Calculated properties

Mg5Ir6Al in Immm
functional: GGA-PBEsol
electronic density of states near the Fermi level (within about 0.4 eV): 0.706 states/eV per atom
Hill-averaged shear modulus GH: 79.26 GPa
E_VRH: 205.3 GPa
Poisson's ratio νH in the Hill approximation: 0.295
isotropic aggregate VP: 4.666 km/s
transverse sound velocity vt of the polycrystalline aggregate: 2.517 km/s

Ba3CaSn2O9 in P-3m1, (10-10) plane strained biaxially by -2%
functional: vdW-DF2
electronic density of states near the Fermi level (within about 0.4 eV): 0.896 states/eV per atom
strain energy: 7.370 meV per atom
mean in-plane normal stress in the tension-positive convention: -3.495 GPa

ZrPdNiSn in F-43m, Zr-site Hf, 1-in-8 replacement
functional: r²SCAN
electronic density of states near the Fermi level (within about 0.4 eV): 0.474 states/eV per atom

BaHg2 in Imma
functional: r²SCAN+SOC
electronic density of states near the Fermi level (within about 0.4 eV): 0.672 states/eV per atom